## monoclinic K₂PuO₃ in C2/m
r2SCAN+U results
magnetic moment per formula unit: 4.00 μB

## cubic La₂RhIn in Fm-3m
r2SCAN+rVV10 results
total moment μ_tot: 0.00 μB per formula unit

## tetragonal RuFe₂Co₂Ni in I4mm
r2SCAN meta-GGA results
remark: another spin order may be lower
magnetic moment: 9.61 μB/formula unit

## tetragonal ThCl₄ in I4₁/amd
r2SCAN+rVV10 results
total spin moment per formula unit: 0.00 μB

## cubic Ba₂RhZnSe₆ in Fm-3m
DFT (PBEsol) results
remark: another spin order may be lower
total spin moment: 1.83 μB/formula unit

## cubic VMnFeRu in F-43m
r2SCAN meta-GGA results
total magnetic moment: 0.00 μB/formula unit

## tetragonal Zr₅FeZn₄ in P4/mmm
DFT-LDA results
net moment: 0.44 μB/formula unit

## triclinic V₄O₇ in P-1
B3LYP results
remark: in its own antiferromagnetic order
magnetic moment: 0.00 μB per formula unit